Calculated properties

SnCuAg2 (Fm-3m) by PBEsol -> unit cell volume (Z = 4) 271.5 Å³
Mg2TeSe (R3m) by r²SCAN+rVV10 -> unit cell volume (hexagonal axes) 354.7 Å³, number of formula units Z 3
ordered Ba0.5Sr0.5La2ZnO5 (I422) by r²SCAN+D3(BJ)-ATM -> unit cell volume 538.6 Å³, number of atoms in the cell 36, volume per atom 14.96 Å³
WMg2Se5 (P2) by r²SCAN+rVV10 -> unit cell volume 1636 Å³, number of formula units Z 8
iridium diphosphide (IrP2) (P2_1/c) by r²SCAN+rVV10 -> unit cell volume (12 atoms) 182.0 Å³
C5H14AsNO4 (P2_1) by r²SCAN+rVV10 -> unit cell volume 416.0 Å³, number of atoms in the cell 50
ordered NbW0.5Mo0.5 (P4mm) by PET-MAD-S 1.6 (machine-learned potential) -> unit cell volume (4 atoms) 67.85 Å³, volume per atom 16.96 Å³
L21 AlZnCu2 by rSCAN -> unit cell volume 202.9 Å³, number of atoms in the cell 16
rock-salt TaC (Fm-3m) by N12 -> unit cell volume 85.74 Å³, number of atoms in the cell 8
ScCu2Ag3 (Imm2) by MACE-MPA-0 (machine-learned potential) -> unit cell volume (Z = 2) 201.1 Å³, volume per atom 16.76 Å³
WV2O8 (Cm) by MACE-MPA-0 (machine-learned potential) -> unit cell volume 296.9 Å³, number of formula units Z 2, volume per atom 13.50 Å³
Ru5NiTi (P4/mmm) by HSE12 -> unit cell volume 97.37 Å³, number of atoms in the cell 7, volume per atom 13.91 Å³
Ga2Sn2S5 (Pna21) by RPBE -> unit cell volume (Z = 4) 973.8 Å³
Ni4PdCo2 (C2/m) by EAM (force field) -> unit cell volume (14 atoms) 163.4 Å³
TlPbCsCl6 (P312) by PBEsol -> unit cell volume (Z = 1) 329.3 Å³
MgHg4S4Se (R3m) by PBEsol -> unit cell volume (hexagonal axes) 763.9 Å³, number of formula units Z 3
Sc4Hf3ZrN8 (R-3m) by r2SCAN -> unit cell volume (hexagonal axes) 553.4 Å³, number of atoms in the cell 48, volume per atom 11.53 Å³
AlInO3 (R32) by MACE-MPA-0+D3(BJ) (machine-learned potential) -> unit cell volume (hexagonal axes, 30 atoms) 319.5 Å³
Zr5HfC5 (C2/m) by r2SCAN -> unit cell volume 311.5 Å³, number of formula units Z 2
SnCdPb2Te4 (P4mm) by HSE06 -> unit cell volume (8 atoms) 259.6 Å³, volume per atom 32.45 Å³
Sc2YAs3 (I4/mmm) by r2SCAN -> unit cell volume (Z = 2) 264.7 Å³, volume per atom 22.06 Å³
V6CoBa7O21Cl4 (Cmcm) by r²SCAN+U -> unit cell volume (Z = 4) 2629 Å³
WSc2Te5 (P-1) by r²SCAN+rVV10 -> unit cell volume (Z = 8) 1834 Å³
GaCr4SiC2 (P-6m2) by LDA -> unit cell volume 82.12 Å³, number of formula units Z 1
americium(III) chloride (AmCl3) (P6_3/m) by r2SCAN -> unit cell volume 202.6 Å³, number of formula units Z 2
tricadmium silicate (Cd3SiO5) (P4_2/mcm) by r2SCAN -> unit cell volume (18 atoms) 233.3 Å³
SnZr2B (R-3m) by PBEsol -> unit cell volume (hexagonal axes) 225.4 Å³, number of atoms in the cell 12
cubic sodium molybdate by revPBE -> unit cell volume (Z = 8) 822.6 Å³
Cu3Te6BrCl2 (P1) by PET-OMat-S (machine-learned potential) -> unit cell volume (12 atoms) 329.9 Å³, volume per atom 27.49 Å³
Sc3MgO (Pmmm) by r2SCAN -> unit cell volume 93.03 Å³, number of atoms in the cell 5
Cu2PSe3 (Imm2) by r2SCAN -> unit cell volume (12 atoms) 246.1 Å³
FeCuFrF6 (P1) by r²SCAN+U -> unit cell volume 284.9 Å³, number of atoms in the cell 18